Simulation summary

orthorhombic CsIO4 (Pnma, orthorhombic) by r2SCAN meta-GGA => me* 0.81 m₀
tetragonal lanthanum praseodymium chromium oxide LaPrCr2O8 (I-4m2, tetragonal) by r²SCAN+U => me* 4.10 m₀
orthorhombic lutetium tantalum oxide Lu3TaO7 (C2221, orthorhombic) by r2SCAN meta-GGA => me* 1.70 m₀
Sc2InAlN4 (R3m) by vdW-DF3-opt2 => me* 0.44 m₀